Calculated properties

* Zr4CoNiSb2 [Pm, #6]: r2SCAN energy above hull 70 meV/atom, cohesive energy 5.27 eV/atom, states at Fermi level 0.52 per eV per atom, unenhanced Sommerfeld coefficient 9.76 mJ/(mol K²), density 7.58 g/cm³, formation energy with spin-orbit coupling -0.620 eV/atom
* CaIrZnGa [C2/m, #12]: r2SCAN energy above hull 37 meV/atom, cohesive energy 3.92 eV/atom, states at Fermi level 0.37 per eV per atom, unenhanced Sommerfeld coefficient 3.48 mJ/(mol K²), density 8.07 g/cm³, formation energy with spin-orbit coupling -0.529 eV/atom
* wollastonite-type CaGeO3: r2SCAN isochoric heat capacity (50 K) 14.5 J/(mol K), isochoric heat capacity (100 K) 41.5 J/(mol K), isochoric heat capacity (200 K) 76.0 J/(mol K), isochoric heat capacity (298 K) 94.0 J/(mol K), isochoric heat capacity (600 K) 114.0 J/(mol K), isochoric heat capacity (1000 K) 120.5 J/(mol K)
* Y3Mn2Ga9 [Immm, #71]: r2SCAN energy above hull 23 meV/atom, cohesive energy 3.72 eV/atom, states at Fermi level 0.29 per eV per atom, unenhanced Sommerfeld coefficient 9.5 mJ/(mol K²), density 6.60 g/cm³
* Ti2VSi2 [P4/mbm, #127]: PBEsol+DMFT electronic heat capacity coefficient γ 7.550 mJ/(mol K²)
* Ni2H [P-3m1, #164]: PBEsol+DMFT electronic heat capacity coefficient γ 17.661 mJ/(mol K²)
* Ba3GaBi [C2/m, #12]: r²SCAN+rVV10 energy above hull 90 meV/atom, cohesive energy 3.18 eV/atom, states at Fermi level 0.19 per eV per atom, unenhanced Sommerfeld coefficient 2.30 mJ/(mol K²), density 5.48 g/cm³, formation energy with spin-orbit coupling -0.727 eV/atom
* a-In31.4O59.5Sn3.2Zn5.9: r²SCAN+rVV10 (remark: a learned potential made the glass) vibrational entropy at 300 K 2.69 k_B per atom, zero-point energy 60.0 meV/atom
* Cs2CdBr2Cl2 [I4/mmm, #139]: r²SCAN+rVV10 isochoric heat capacity (50 K) 102.9 J/(mol K), isochoric heat capacity (100 K) 146.3 J/(mol K), isochoric heat capacity (200 K) 165.9 J/(mol K), isochoric heat capacity (298 K) 170.8 J/(mol K), isochoric heat capacity (600 K) 173.6 J/(mol K), isochoric heat capacity (1000 K) 174.3 J/(mol K)
* AgGa2Sn [C2/c, #15]: r2SCAN energy above hull 130 meV/atom, cohesive energy 2.83 eV/atom, states at Fermi level 0.34 per eV per atom, unenhanced Sommerfeld coefficient 3.20 mJ/(mol K²), density 7.31 g/cm³, formation energy with spin-orbit coupling 0.126 eV/atom
* La6SiAs2Se3 [C2/m, #12]: r²SCAN+rVV10 energy above hull 7 meV/atom, cohesive energy 5.64 eV/atom, states at Fermi level 0.33 per eV per atom, unenhanced Sommerfeld coefficient 9.4 mJ/(mol K²), density 5.95 g/cm³
* TeO2 [P-1, #2]: r²SCAN+rVV10 isochoric heat capacity (50 K) 12.9 J/(mol K), isochoric heat capacity (100 K) 28.2 J/(mol K), isochoric heat capacity (200 K) 48.3 J/(mol K), isochoric heat capacity (298 K) 59.1 J/(mol K), isochoric heat capacity (600 K) 69.9 J/(mol K), isochoric heat capacity (1000 K) 72.9 J/(mol K); vs experiment: TeO2 (P41212): heat capacity 15.89 cal/(mol K) (298 K)
* K2LiMnCl6 [P-3m1]: r²SCAN+U+rVV10 energy above hull 27 meV/atom, states at Fermi level 0.24 per eV per atom, unenhanced Sommerfeld coefficient 5.6 mJ/(mol K²), density 2.48 g/cm³
* PtSnS4 [C2/m]: r²SCAN+rVV10 vibrational entropy (50 K) 13.8 J/(mol K), vibrational entropy (100 K) 43.8 J/(mol K), vibrational entropy (200 K) 108.6 J/(mol K), vibrational entropy (298 K) 158.4 J/(mol K), vibrational entropy (600 K) 256.2 J/(mol K), vibrational entropy (1000 K) 331.2 J/(mol K)
* VFePt2 [P4/mmm, #123]: PBEsol+DMFT electronic heat capacity coefficient γ 19.364 mJ/(mol K²)
* CoMn [P3m1], -1.2% biaxial strain in the (10-10) plane: PBEsol+DMFT electronic heat capacity coefficient γ 13.046 mJ/(mol K²)
* RuPtP [F-43m, #216]: PBEsol+DMFT electronic heat capacity coefficient γ 2.577 mJ/(mol K²)
* Na3MnNp2Te6 [C2/m, #12]: r²SCAN+rVV10 energy above hull 28 meV/atom, cohesive energy 3.75 eV/atom, states at Fermi level 0.23 per eV per atom, unenhanced Sommerfeld coefficient 6.5 mJ/(mol K²), density 6.13 g/cm³, formation energy with spin-orbit coupling -1.086 eV/atom
* SrSF [Cmce, #64]: r2SCAN vibrational entropy (50 K) 7.2 J/(mol K), vibrational entropy (100 K) 27.6 J/(mol K), vibrational entropy (200 K) 64.5 J/(mol K), vibrational entropy (298 K) 90.9 J/(mol K), vibrational entropy (600 K) 140.7 J/(mol K), vibrational entropy (1000 K) 178.5 J/(mol K)
* La4BiSbSe2 [P2/m]: r²SCAN+rVV10 energy above hull 14 meV/atom, cohesive energy 5.29 eV/atom, states at Fermi level 0.45 per eV per atom, unenhanced Sommerfeld coefficient 8.56 mJ/(mol K²), density 6.83 g/cm³, formation energy with spin-orbit coupling -1.831 eV/atom
* HfNb2Ga3 [P2/m, #10]: PBEsol+DMFT electronic heat capacity coefficient γ 6.120 mJ/(mol K²)
* HfCuGe [I4/mmm, #139]: r2SCAN vibrational entropy (50 K) 9.0 J/(mol K), vibrational entropy (100 K) 33.6 J/(mol K), vibrational entropy (200 K) 74.7 J/(mol K), vibrational entropy (298 K) 102.0 J/(mol K), vibrational entropy (600 K) 153.0 J/(mol K), vibrational entropy (1000 K) 190.8 J/(mol K)
* LaNiCuP2 [I-4m2, #119]: r2SCAN energy above hull 26 meV/atom, cohesive energy 4.79 eV/atom, states at Fermi level 0.47 per eV per atom, unenhanced Sommerfeld coefficient 5.50 mJ/(mol K²), density 6.51 g/cm³
* La2Ni3InGe4 [P-4m2, #115]: r2SCAN energy above hull 40 meV/atom, cohesive energy 4.63 eV/atom, states at Fermi level 0.42 per eV per atom, unenhanced Sommerfeld coefficient 9.9 mJ/(mol K²), density 7.74 g/cm³
* Mg3N2 [Ia-3]: r2SCAN vibrational entropy (50 K) 1.0 J/(mol K), vibrational entropy (100 K) 9.5 J/(mol K), vibrational entropy (200 K) 40.5 J/(mol K), vibrational entropy (298 K) 72.5 J/(mol K), vibrational entropy (600 K) 146.5 J/(mol K), vibrational entropy (1000 K) 207.0 J/(mol K); vs experiment: standard entropy 88 J/(mol K) (cubic)
* SnSi5C6 [P3m1, #156]: PBEsol lowest optical phonon at the zone centre (negative if imaginary) 93.21 cm⁻¹, mean linear thermal expansion coefficient at 300 K 2.321 10⁻⁶/K, mean Grüneisen parameter at 300 K 0.642, heat capacity at constant pressure at 300 K 177.2 J/(mol K), entropy at 298.15 K 140.6 J/(mol K)
* LaCuMgS3 [P2_1/m, #11]: r2SCAN isochoric heat capacity (50 K) 36.0 J/(mol K), isochoric heat capacity (100 K) 85.8 J/(mol K), isochoric heat capacity (200 K) 126.6 J/(mol K), isochoric heat capacity (298 K) 138.6 J/(mol K), isochoric heat capacity (600 K) 147.0 J/(mol K), isochoric heat capacity (1000 K) 148.8 J/(mol K)
* Ni13Ga5 [C2/m, #12]: r2SCAN energy above hull 29 meV/atom, cohesive energy 4.42 eV/atom, states at Fermi level 0.65 per eV per atom, unenhanced Sommerfeld coefficient 27.7 mJ/(mol K²), density 9.17 g/cm³
* Mg2Rh5Si2As [P4/mbm]: r2SCAN energy above hull 82 meV/atom, cohesive energy 4.99 eV/atom, states at Fermi level 0.21 per eV per atom, unenhanced Sommerfeld coefficient 4.9 mJ/(mol K²), density 7.85 g/cm³
* La5PTe4 [I4/mmm, #139]: r²SCAN+rVV10 energy above hull 36 meV/atom, cohesive energy 5.31 eV/atom, states at Fermi level 0.54 per eV per atom, unenhanced Sommerfeld coefficient 12.7 mJ/(mol K²), density 6.32 g/cm³, formation energy with spin-orbit coupling -1.834 eV/atom
* MnCoP4 [P2/m, #10]: PBEsol+DMFT electronic heat capacity coefficient γ 12.918 mJ/(mol K²)
* Ca4In3Ge [P4/mmm, #123]: r2SCAN energy above hull 74 meV/atom, cohesive energy 2.99 eV/atom, states at Fermi level 0.43 per eV per atom, unenhanced Sommerfeld coefficient 8.16 mJ/(mol K²), density 4.42 g/cm³